First-principles data

orthorhombic BrHgI (#33)
functional: r2SCAN+rVV10
volume of the unit cell: 428.3 Å³
number of atoms in the cell: 12

ZrTiO4 (Pmmm)
functional: PET-MAD-S 1.6 (machine-learned potential)
volume of the unit cell: 140.3 Å³
number of atoms in the cell: 12
volume per atom: 11.69 Å³

rhombohedral H6NaP (#166)
functional: PBE
volume of the unit cell (hexagonal axes): 210.7 Å³
number of atoms in the cell: 24
volume per atom: 8.778 Å³

triclinic C24H38Br2NiO2P2 (#2)
functional: r2SCAN+rVV10
volume of the unit cell: 628.6 Å³
number of atoms in the cell: 69

monoclinic MgO6Tb2Zr (#14)
functional: r2SCANh
volume of the unit cell: 243.8 Å³
number of atoms in the cell: 20
volume per atom: 12.19 Å³

monoclinic Os8TaTi (#6)
functional: r²SCAN
volume of the unit cell (Z = 1): 145.7 Å³
volume per atom: 14.57 Å³

Ti3Tc2C4 (R-3m)
functional: r²SCAN
volume of the unit cell (hexagonal axes, 27 atoms): 287.8 Å³

tetragonal Cl6P (#87)
functional: r2SCAN+D4
volume of the unit cell: 997.1 Å³
number of atoms in the cell: 28